Formula; Space group; Case; Theory; Result
LiPd6Bi; P4/mmm; -; r2SCAN; resistivity times mean free path along worst axis 16.3 ×10⁻¹⁶ Ω m²
orthorhombic Cu₂MnTe₄; #74; -; r2SCAN; "resistivity times mean free path along worst axis 18.0 ×10⁻¹⁶ Ω m²; spin polarisation of current 30 %"
orthorhombic Si₃CSn₂; #44; +1.5% biaxial strain in the (100) plane, other dimensions held; r2SCAN; "density of states within about 0.2 eV of the Fermi level 0.138 states/eV per atom; energy relative to the unstrained cell 6.091 meV/atom; mean in-plane stress, positive in tension 3.021 GPa"
orthorhombic Sc₄GaSbO; #63; -; r2SCAN; site moments (Ga) -0.05 μB
cubic Cs₂PbCdBr₆; #225; -; r2SCAN+rVV10; mean electron mass 0.28 electron masses
Ba5C2F2; C2/m; -; r2SCAN; energy of formation -1.0 eV per atom
monoclinic Sc₄Zr₂Sn₃N₃; #15; -; r2SCAN; "electrons per atom (filled shells, Sc 3d) 1.8; band centre from the Fermi level (filled shells, Sc 3d) -2.68 eV; electrons per atom (filled shells, Zr 4d) 2.8; band centre from the Fermi level (filled shells, Zr 4d) -2.86 eV; electrons per atom (filled shells, Sn 5s) 1.5; band centre from the Fermi level (filled shells, Sn 5s) -7.65 eV"
beta-bismuth ferrite; #62; -; HSE06; calculated band gap 2.9 eV
Sr2Pt4ZnAs3; P-4m2; -; r2SCAN; "reflectance (450 nm) 43 %; reflectance (550 nm) 51 %; reflectance (633 nm) 49 %; reflectance (650 nm) 50 %"
triclinic ordered Sr₀.₅Ca₀.₅AlSiN₃; #1; -; r2SCAN; "powder d 1.81 pm/V; largest d with pump and harmonic polarised alike 3.54 pm/V; Miller ratio 0.043 pm/V"
rhombohedral Li₃Ag(NO₃)₄; #155; -; r2SCAN; mean electron mass 2.70 electron masses
orthorhombic TaCuGe; #62; -; r2SCAN; "quadrupole coupling size (Cu) 7.41 MHz; highest NQR line (Cu) 3.87 MHz; field gradient Vzz (Ge) 6.58 ×10²¹ V/m²; field gradient's asymmetry (Ge) 0.06; quadrupole coupling size (Ge) 31.2 MHz; highest NQR line (Ge) 5.20 MHz"
rhombohedral FrPuF₆; #148; -; r2SCAN; energy of formation -3.4 eV per atom
Ba3NiTa2O9; P-3m1; -; r2SCAN+U; energy of formation -3.1 eV per atom
orthorhombic C₁₂H₁₀Br₂CdN₄S₄; #18; -; r2SCAN+rVV10; "nearest neighbours (N–H) 1.03 Å; nearest neighbours (C–H) 1.08 Å; nearest neighbours (C–N) 1.17 Å; nearest neighbours (C–C) 1.37 Å; nearest neighbours (C–S) 1.65 Å; nearest neighbours (Cd–S) 2.56 Å"
orthorhombic Na₂CoS₂; #72; -; r2SCAN; "electrons per atom (filled shells, Co 3d) 7.5; band centre from the valence band top (filled shells, Co 3d) -2.46 eV; electrons per atom (filled shells, S 3p) 5.1; band centre from the valence band top (filled shells, S 3p) -2.92 eV"